First-principles data

Compound	Space group	Method	Remark	Result
GaPd12Mn3	No. 99	r²SCAN	-	unit-cell volume (Z = 1) 237.4 Å³; volume per atom 14.84 Å³
TiTaWAl	F-43m	LDA	-	unit-cell volume 250.8 Å³; number of atoms in the cell 16
RuBeSi	No. 42	r²SCAN	-	cell volume (Z = 4) 133.6 Å³
ScLa2Y	P4/mmm	PET-OMAD-S (machine-learned potential)	doubtful: it relaxed to a cell whose proportions differ from the given one's by over 8%	unit cell volume (Z = 1) 122.4 Å³